Task: estimate the r2SCAN+SOC result for TlCl (Cmcm).
Answer: spin-splitting energy ΔE (VB) 0.00 meV, VB spin-splitting coefficient α 0.00 eV Å, spin-splitting energy ΔE (CB) 0.00 meV and coefficient α of the linear-in-k spin splitting in the conduction band 0.00 eV Å

Q: What does GGA-PBEsol give for Sn2AgCa3 (P4/mmm)?
A: The bulk modulus B0 is 43 GPa.